Computed values

NSSc2 (R-3m)
functional: r²SCAN
plasma frequency ωp along a: 4.73 eV
b-axis plasma energy ħω_p: 4.73 eV
plasma frequency along the c axis: 3.37 eV

Al2CN (Pm)
functional: r²SCAN
plasma frequency ωp along a: 0.49 eV
b-axis plasma energy ħω_p: 6.11 eV
plasma frequency along the c axis: 0.45 eV